Task: estimate the SevenNet-0 (machine-learned potential) result for Mo$_2$WN in P6$_3$/mmc.
Answer: cell volume 106.0 Å³ and number of atoms in the cell 8

Q: What does PET-OMat-S (machine-learned potential) give for LiInP in P$\bar{3}$m1?
A: The volume of the unit cell is 128.2 Å³ and the number of formula units Z is 2.

Q: What does DFT (r2SCAN) give for CaAlGe in P$\bar{6}$m2?
A: The volume of the conventional unit cell (6 atoms) is 137.2 Å³.

Q: What does DFT (PBEsol) give for GdCoAl2 in Cmmm?
A: The unit cell volume is 288.5 Å³ and the number of formula units Z is 4.

Task: estimate the DFT (r2SCAN) result for Mg$_2$SnSiP$_4$ in I$\bar{4}$.
Answer: cell volume 365.3 Å³ and number of formula units Z 2

Q: What does optB88-vdW give for wurtzite ZnSe in P63mc?
A: The volume of the conventional unit cell (Z = 2) is 96.21 Å³.

Q: What does DFT (r2SCAN) give for Ac$_2$ZnO$_4$ in Cmce?
A: The cell volume (28 atoms) is 419.2 Å³ and the volume per atom is 14.97 Å³.

Task: estimate the DFT (r2SCAN) result for Mg$_3$Al$_4$Ir(HPO$_4$)$_4$(PO$_4$)$_4$·8H$_2$O in P1.
Answer: cell volume 765.3 Å³, number of formula units Z 1 and volume per atom 10.07 Å³

Task: estimate the DFT (r2SCAN) result for MgHg$_3$Se$_2$Te$_2$ in Cmmm.
Answer: cell volume 413.7 Å³, number of formula units Z 2 and volume per atom 25.86 Å³

Q: What does DFT (PBEsol) give for CaPtGe in P$\bar{6}$2m?
A: The unit-cell volume is 171.5 Å³ and the number of atoms in the cell is 9.

Task: estimate the r²SCAN+U result for Cs$_2$V$_2$O$_5$ in C2/m.
Answer: cell volume V (18 atoms) 315.0 Å³

Q: What does r²SCAN+rVV10 give for KPdNpSe$_3$ in Cmcm?
A: The unit cell volume is 619.4 Å³ and the number of formula units Z is 4.

Q: What does PET-OMat-S (machine-learned potential) give for TiW in R3?
A: The unit cell volume (hexagonal axes, 24 atoms) is 393.6 Å³.

Q: What does rev-vdW-DF2 give for SnZrF$_6$ in P2/c?
A: The volume of the unit cell (16 atoms) is 220.0 Å³.

Q: What does PET-OMat-S (machine-learned potential) give for ZrS in P4/nmm?
A: The cell volume V is 72.33 Å³ and the number of formula units Z is 2.

Q: What does r²SCAN+rVV10 give for CaHf$_3$N$_4$ in Pmmm?
A: The cell volume V (8 atoms) is 95.84 Å³.

Task: estimate the DFT (LDA) result for rock-salt LiBr.
Answer: cell volume V (Z = 4) 149.7 Å³

Q: What does DFT (r2SCAN) give for Cu$_2$GeTeS$_2$ in Imm2?
A: The unit cell volume (12 atoms) is 250.3 Å³ and the volume per atom is 20.86 Å³.

Q: What does DFT (PBEsol) give for Be$_2$Hg$_3$Se$_2$Te$_3$ in R3m?
A: The volume of the conventional unit cell (hexagonal axes) is 816.7 Å³ and the number of atoms in the cell is 30.

Task: estimate the HSEsol result for Ag$_2$TeSe$_2$S in Cc.
Answer: unit cell volume 593.0 Å³ and number of atoms in the cell 24

Task: estimate the MACE-MPA-0 (machine-learned potential) result for Ba$_2$CoAgC in P4/mmm.
Answer: unit cell volume 128.1 Å³, number of atoms in the cell 5 and volume per atom 25.62 Å³

Q: What does PET-OMat-S (machine-learned potential) give for Rb2CrH5 in P4/mmm (remark: not the ground state)?
A: The unit cell volume is 147.4 Å³ and the number of atoms in the cell is 8.

Task: estimate the PET-OMat-S (machine-learned potential) result for Sc2SbSe in R-3m.
Answer: volume of the unit cell (hexagonal axes, Z = 3) 275.5 Å³

Q: What does DFT (PBE) give for Mg$_3$CdHg$_2$Te$_6$ in Pm?
A: The unit cell volume is 426.5 Å³, the number of formula units Z is 1 and the volume per atom is 35.54 Å³.